{"formula": "Cr3Si-type Mo₃Pt", "xc": "PBE", "unit cell volume (8 atoms) [Å³]": 125.8}
{"formula": "AsLiMgPt", "sg": "F-43m", "xc": "HSE06", "unit cell volume [Å³]": 242.3, "number of atoms in the cell": 16}
{"formula": "MoReTe4", "sg": "P-6m2", "xc": "PBE+D3(BJ)", "unit cell volume [Å³]": 145.2, "number of atoms in the cell": 6}
{"formula": "Ga₃S₄", "sg": "Cc", "xc": "r2SCAN+rVV10", "unit cell volume [Å³]": 1234, "number of formula units Z": 8}